Calculated properties

Sc2MgZrN (space group P4/mmm) by r²SCAN → unit-cell volume 91.40 Å³, number of formula units Z 1
Zn3CdS4 (space group P-43m) by Stillinger-Weber (force field) → unit-cell volume 168.6 Å³, number of atoms in the cell 8, volume per atom 21.07 Å³
Cs₅Au₂O (space group Cmcm, #63) by r²SCAN → unit-cell volume (32 atoms) 1709 Å³
Nb₂Cr₃Mo (space group R3̄m, #166) by HSE12s → unit-cell volume (hexagonal axes) 257.9 Å³, number of atoms in the cell 18
AgAuCdO₂ (space group C2/c, #15) by r²SCAN → unit-cell volume (Z = 4) 357.3 Å³
PbMg4Zn14Sn3Te2O32 (space group C2) by HSE → unit-cell volume (112 atoms) 1284 Å³
Cs₂Ni₃Se₄ (space group Fmmm, #69) by MACE-MPA-0 (machine-learned potential) → unit-cell volume (36 atoms) 1030 Å³, volume per atom 28.62 Å³
LiScPtSn (space group F-43m) by MACE-MPA-0 (machine-learned potential) → unit-cell volume 275.5 Å³, number of formula units Z 4, volume per atom 17.22 Å³
RaCa₇W₇MoO₃₂ (space group P1, #1) by r²SCANh → unit-cell volume (Z = 1) 649.4 Å³
Hf₄AlC₃ (space group P6₃/mmc, #194) by r²SCAN → unit-cell volume 233.1 Å³, number of atoms in the cell 16, volume per atom 14.57 Å³
In₂GeSiO₇ (space group Cm, #8) by MACE-MPA-0 (machine-learned potential) → unit-cell volume (Z = 2) 284.9 Å³
HfZrSe2Te2 (space group C2/m) by rev-vdW-DF2 → unit-cell volume 327.3 Å³, number of atoms in the cell 12, volume per atom 27.27 Å³
YCu₃Sb₂ (space group P3̄m1, #164) by r²SCAN → unit-cell volume (Z = 1) 114.4 Å³
beta-titanium by GGA-PBE → unit-cell volume (2 atoms) 34.52 Å³
LiMnO₄ (lithium permanganate) (space group Cmcm, #63) by GGA-PBEsol → unit-cell volume (24 atoms) 286.5 Å³, volume per atom 11.94 Å³
MnCu₂Al₃ (space group Cmmm, #65) by GGA-PBEsol → unit-cell volume (Z = 2) 151.2 Å³